Rh2NbIn (I4/mmm) by r²SCAN -> lightness (L*) 78, CIE a* 0.00, color parameter b* -2, C*ab 2
UCdO4 (uranium cadmium oxide) (#65), (0 1 0) surface, 3.5 Å film by r²SCAN -> theoretical band gap Eg 2.3 eV
Zr6Bi2P (zirconium bismuth phosphide) (#189) by r²SCAN -> electron-phonon resistivity at 300 K 140 μΩ·cm
Y6InS4 (yttrium indium sulfide) (#63) by HSE06 -> theoretical band gap Eg 0.0 eV